r2SCAN meta-GGA run on Ti4GeN2S (space group #187) finished: N 2p PDOS per atom integrated over occupied states = 4.1, occupied N 2p band centre relative to EF = -5.69 eV, S 3p PDOS per atom integrated over occupied states = 4.6, occupied S 3p band centre relative to EF = -5.55 eV
r2SCAN meta-GGA run on LuGa(BO3)2 (space group #148) finished: Lu 5d PDOS per atom integrated over occupied states = 1.1, normalized first moment of the occupied Lu 5d projected density of states about the VBM = -3.21 eV, Lu 4f PDOS per atom integrated over occupied states = 14, normalized first moment of the occupied Lu 4f projected density of states about the VBM = -1.79 eV, Ga 4s PDOS per atom integrated over occupied states = 0.5, normalized first moment of the occupied Ga 4s projected density of states about the VBM = -6.44 eV
r2SCAN meta-GGA run on Nb6Mo3Fe (space group P21/m) finished: Nb 4d PDOS per atom integrated over occupied states = 4.2, occupied Nb 4d band centre relative to EF = -2.06 eV, Mo 4d PDOS per atom integrated over occupied states = 5.3, occupied Mo 4d band centre relative to EF = -2.07 eV, Fe 3d PDOS per atom integrated over occupied states = 6.7, occupied Fe 3d band centre relative to EF = -2.25 eV
r2SCAN meta-GGA run on CaAu3Ga2 (space group #12) finished: Au 5d PDOS per atom integrated over occupied states = 9.6, occupied Au 5d band centre relative to EF = -4.96 eV, Ga 4s PDOS per atom integrated over occupied states = 1.4, occupied Ga 4s band centre relative to EF = -6.58 eV, Ga 4p PDOS per atom integrated over occupied states = 2.6, occupied Ga 4p band centre relative to EF = -3.32 eV
r2SCAN meta-GGA run on NiGa4 (space group #229) finished: Ni 3d PDOS per atom integrated over occupied states = 8.8, occupied Ni 3d band centre relative to EF = -2.82 eV, Ga 4s PDOS per atom integrated over occupied states = 1.1, occupied Ga 4s band centre relative to EF = -6.58 eV, Ga 4p PDOS per atom integrated over occupied states = 2.0, occupied Ga 4p band centre relative to EF = -3.89 eV
r2SCAN meta-GGA run on BaCo6As4 (space group I4/mmm) finished: Ba 5p PDOS per atom integrated over occupied states = 6.0, occupied Ba 5p band centre relative to EF = -14.01 eV, Co 3d PDOS per atom integrated over occupied states = 8.0, occupied Co 3d band centre relative to EF = -1.69 eV, As 4s PDOS per atom integrated over occupied states = 1.6, occupied As 4s band centre relative to EF = -12.14 eV
r2SCAN meta-GGA run on RbAu2Pb2 (space group #12) finished: Pb 6p PDOS per atom integrated over occupied states = 2.6, occupied Pb 6p band centre relative to EF = -2.52 eV
r2SCAN meta-GGA run on LaCuAuIn (space group F-43m) finished: La 5d PDOS per atom integrated over occupied states = 2.5, occupied La 5d band centre relative to EF = -2.48 eV, La 4f PDOS per atom integrated over occupied states = 0.2, occupied La 4f band centre relative to EF = -2.26 eV, Cu 3d PDOS per atom integrated over occupied states = 9.7, occupied Cu 3d band centre relative to EF = -2.60 eV
r2SCAN meta-GGA run on Ti6Pd5Sb (space group #65) finished: Ti 3d PDOS per atom integrated over occupied states = 2.9, occupied Ti 3d band centre relative to EF = -1.75 eV, Pd 4d PDOS per atom integrated over occupied states = 9.2, occupied Pd 4d band centre relative to EF = -3.74 eV, Sb 5s PDOS per atom integrated over occupied states = 1.5, occupied Sb 5s band centre relative to EF = -10.62 eV
r2SCAN meta-GGA run on ordered Sr3In0.5Ga0.5 (space group #139) finished: Ga 4p PDOS per atom integrated over occupied states = 2.9, occupied Ga 4p band centre relative to EF = -1.11 eV
r2SCAN meta-GGA run on BaZn5Ga7 (space group #44) finished: Ba 5p PDOS per atom integrated over occupied states = 5.9, occupied Ba 5p band centre relative to EF = -13.74 eV, Zn 3d PDOS per atom integrated over occupied states = 10, occupied Zn 3d band centre relative to EF = -7.93 eV, Ga 4s PDOS per atom integrated over occupied states = 1.4, occupied Ga 4s band centre relative to EF = -5.88 eV
r2SCAN meta-GGA run on La2NiRh (space group #225) finished: La 5d PDOS per atom integrated over occupied states = 2.2, occupied La 5d band centre relative to EF = -2.39 eV, La 4f PDOS per atom integrated over occupied states = 0.2, occupied La 4f band centre relative to EF = -1.81 eV, Ni 3d PDOS per atom integrated over occupied states = 8.9, occupied Ni 3d band centre relative to EF = -1.57 eV
r2SCAN meta-GGA run on Sr2RhInN (space group #123) finished: N 2p PDOS per atom integrated over occupied states = 4.2, occupied N 2p band centre relative to EF = -4.24 eV
r2SCAN meta-GGA run on Mg3Cu2Ga4 (space group C2/m) finished: Cu 3d PDOS per atom integrated over occupied states = 9.8, occupied Cu 3d band centre relative to EF = -3.45 eV, Ga 4s PDOS per atom integrated over occupied states = 1.3, occupied Ga 4s band centre relative to EF = -6.68 eV, Ga 4p PDOS per atom integrated over occupied states = 2.9, occupied Ga 4p band centre relative to EF = -3.30 eV
r²SCAN+U run on Na2Mg2Fe2(SO4)3(SeO4)3 (space group #146) finished: O 2p PDOS per atom integrated over occupied states = 5.0, normalized first moment of the occupied O 2p projected density of states about the VBM = -2.70 eV
r2SCAN meta-GGA run on MgRh2IrO6 (space group R3) finished: Rh 4d PDOS per atom integrated over occupied states = 7.3, normalized first moment of the occupied Rh 4d projected density of states about the VBM = -2.55 eV, Ir 5d PDOS per atom integrated over occupied states = 6.7, normalized first moment of the occupied Ir 5d projected density of states about the VBM = -3.30 eV, O 2p PDOS per atom integrated over occupied states = 5.0, normalized first moment of the occupied O 2p projected density of states about the VBM = -4.74 eV
r²SCAN+rVV10 run on KIn3Cl6 (space group #14) finished: K 3p PDOS per atom integrated over occupied states = 6.0, normalized first moment of the occupied K 3p projected density of states about the VBM = -12.75 eV, In 5s PDOS per atom integrated over occupied states = 1.5, normalized first moment of the occupied In 5s projected density of states about the VBM = -2.59 eV, In 5p PDOS per atom integrated over occupied states = 1.0, Cl 3p PDOS per atom integrated over occupied states = 5.5
r2SCAN meta-GGA run on LiYCuIn (space group #216) finished: Y 4d PDOS per atom integrated over occupied states = 2.4, occupied Y 4d band centre relative to EF = -1.91 eV, Cu 3d PDOS per atom integrated over occupied states = 9.7, occupied Cu 3d band centre relative to EF = -3.15 eV, In 5s PDOS per atom integrated over occupied states = 1.2, occupied In 5s band centre relative to EF = -5.95 eV
r²SCAN+rVV10 run on Rb2TlZnCl5 (space group I4/mcm) finished: Rb 4p PDOS per atom integrated over occupied states = 6.0, normalized first moment of the occupied Rb 4p projected density of states about the VBM = -8.89 eV, Tl 6s PDOS per atom integrated over occupied states = 2.0, normalized first moment of the occupied Tl 6s projected density of states about the VBM = -3.16 eV, Tl 6p PDOS per atom integrated over occupied states = 0.7, Zn 3d PDOS per atom integrated over occupied states = 10
r2SCAN meta-GGA run on Ba8InSn2 (space group #12) finished: Sn 5s PDOS per atom integrated over occupied states = 1.7, occupied Sn 5s band centre relative to EF = -6.83 eV, Sn 5p PDOS per atom integrated over occupied states = 4.3, occupied Sn 5p band centre relative to EF = -1.50 eV
r2SCAN meta-GGA run on TiAu4 (space group I4/m) finished: Ti 3d PDOS per atom integrated over occupied states = 2.9, occupied Ti 3d band centre relative to EF = -2.37 eV, Au 5d PDOS per atom integrated over occupied states = 9.7, occupied Au 5d band centre relative to EF = -5.14 eV
r2SCAN meta-GGA run on RuAsP (space group #31) finished: P 3p PDOS per atom integrated over occupied states = 3.3, normalized first moment of the occupied P 3p projected density of states about the VBM = -3.71 eV
r²SCAN+rVV10 run on Sr5Ge2P6 (space group #55) finished: Ge 4s PDOS per atom integrated over occupied states = 1.3, normalized first moment of the occupied Ge 4s projected density of states about the VBM = -9.60 eV, Ge 4p PDOS per atom integrated over occupied states = 2.5, P 3p PDOS per atom integrated over occupied states = 4.4, normalized first moment of the occupied P 3p projected density of states about the VBM = -2.00 eV
r²SCAN+rVV10 run on Cs2LiCrS4 (space group #70) finished: Cs 5p PDOS per atom integrated over occupied states = 6.0, occupied Cs 5p band centre relative to EF = -8.49 eV, Cr 3d PDOS per atom integrated over occupied states = 4.9, occupied Cr 3d band centre relative to EF = -3.28 eV, S 3p PDOS per atom integrated over occupied states = 4.8, occupied S 3p band centre relative to EF = -2.61 eV